crystal  symmetry  method  result
Cu<sub>3</sub>Sb<sub>4</sub>Y<sub>3</sub>  #220  DFT (r2SCAN)  unit cell volume 876.0 Å³; number of atoms in the cell 40; volume per atom 21.90 Å³
Re<sub>3</sub>S<sub>4</sub>Te<sub>4</sub>Zr  #160  DFT-PBEsol  volume of the conventional unit cell (hexagonal axes) 805.5 Å³; number of atoms in the cell 36
Ge<sub>2</sub>In<sub>3</sub>Sb<sub>3</sub>Sn  #146  SevenNet-l3i5 (machine-learned potential)  unit cell volume (hexagonal axes) 768.4 Å³; number of formula units Z 3
ILi<sub>7</sub>N<sub>2</sub>  #227  DFT (r2SCAN)  unit cell volume 1070 Å³; number of atoms in the cell 80; volume per atom 13.37 Å³
Ag<sub>3</sub>F<sub>7</sub>Fe  #65  r²SCAN+U  cell volume V (22 atoms) 310.9 Å³
InPd<sub>5</sub>  #65  DFT (r2SCAN)  volume of the unit cell (Z = 2) 187.9 Å³
BaCuS<sub>2</sub>  #129  r²SCAN+rVV10  unit cell volume 178.3 Å³; number of formula units Z 2
Lu2C3N6  R-3c  r²SCAN-L  unit cell volume (hexagonal axes) 1006 Å³; number of atoms in the cell 66